[DFT-PBEsol] CaBa2B2Se2S4 in P-1: unit cell volume (Z = 1) = 267.8 Å³
[WC] NiCoSi2 in Pmn21: unit cell volume (8 atoms) = 93.91 Å³, volume per atom = 11.74 Å³
[DFT-HSE06] CaGeO3 garnet: unit cell volume = 1944 Å³, number of formula units Z = 32
[HSEsol] B33 NiZr in Cmcm: unit cell volume (8 atoms) = 128.2 Å³, volume per atom = 16.02 Å³
[SevenNet-0 (machine-learned potential)] MnRu2Sn in Fm-3m (remark: not the ground state): unit cell volume = 243.2 Å³, number of formula units Z = 4
[r2SCAN+rVV10] cubic ZnTe: unit cell volume (Z = 4) = 225.0 Å³
[DFT-HSE06] damiaoite (In2Pt): unit cell volume = 262.8 Å³, number of atoms in the cell = 12
[PET-OMAD-S (machine-learned potential)] Ga3InO6 in R3: unit cell volume (hexagonal axes) = 312.7 Å³, number of formula units Z = 3
[DFT-r2SCAN] WGa20Sc11O48 in F222: unit cell volume = 3405 Å³, number of atoms in the cell = 320
[MS-B86bl] PdTi in P4/nmm: unit cell volume (4 atoms) = 63.01 Å³
[DFT-PBEsol] AlGaPtIrZr2 in Amm2 (remark: doubtful: it relaxed to a cell whose proportions differ from the given one's by over 8%): unit cell volume = 198.7 Å³, number of atoms in the cell = 12, volume per atom = 16.56 Å³
[DFT-r2SCAN] h-ScN in P63/mmc: unit cell volume = 53.57 Å³, number of formula units Z = 2, volume per atom = 13.39 Å³
[r2SCAN+rVV10] Cs2Rb11Ag2P5 in P63/mmc: unit cell volume (40 atoms) = 1488 Å³
[SevenNet-l3i5 (machine-learned potential)] PtSr2TeO6 in C2/m: unit cell volume (20 atoms) = 331.2 Å³
[r2SCAN+rVV10] S in R-3: unit cell volume (hexagonal axes) = 416.0 Å³, number of atoms in the cell = 18
[SCAN] Ti4C in Pm-3m: unit cell volume = 75.16 Å³, number of atoms in the cell = 5
[DFT-r2SCAN] TiO(OH)2 in P21/c: unit cell volume (Z = 8) = 472.8 Å³, volume per atom = 9.850 Å³
[PET-OMAD-S (machine-learned potential)] monoclinic NbAlO4 in C2/m: unit cell volume = 282.5 Å³, number of atoms in the cell = 24, volume per atom = 11.77 Å³
[DFT (LDA)] B2 ZnAu: unit cell volume = 29.64 Å³, number of atoms in the cell = 2, volume per atom = 14.82 Å³
[DFT-r2SCAN] dolomite (CaMgC2O6): unit cell volume (hexagonal axes) = 319.2 Å³, number of atoms in the cell = 30
[r2SCAN+U+rVV10] Ti5Pb9O28 in P-1: unit cell volume (42 atoms) = 517.4 Å³, volume per atom = 12.32 Å³
[DFT-r2SCAN] Zn16Sc2Si in R3m: unit cell volume (hexagonal axes) = 853.3 Å³, number of atoms in the cell = 57, volume per atom = 14.97 Å³
[DFT-PBEsol] Cd3Nb2Sb2P2 in Cmm2: unit cell volume (18 atoms) = 437.5 Å³
[DFT (LDA)] TaTe2 in P63/mmc: unit cell volume (6 atoms) = 152.1 Å³